Computed values

Q: What does r2SCAN meta-GGA give for La2MgPdO6 (P21/c) (at 600 K)?
A: The ω at 50% κph accumulation (100 nm grains) is 62 cm^-1 and the ω at 90% κph accumulation (100 nm grains) is 317 cm^-1.

Task: estimate the HSE06 hybrid DFT result for AgAuAl2O4 (P-6m2) (at 2.5 GPa).
Answer: computed Eg^dir 2.656 eV

Task: estimate the r2SCAN meta-GGA result for Y3PdGa5 (P-62m) (remark: metallic, and in good metals electrons carry most of the heat).
Answer: bulk-to-shear modulus ratio 1.46, longitudinal elastic wave velocity (vl) 5.12 km/s, transverse elastic wave velocity vt 3.06 km/s, Debye velocity 3.39 km/s, θ_Debye 374 K and κL,min 0.86 W/(m K)

Task: estimate the r2SCAN meta-GGA result for sodium zirconium chloride (Na2ZrCl6) (R-3).
Answer: non-SOC r2SCAN band gap 4.02 eV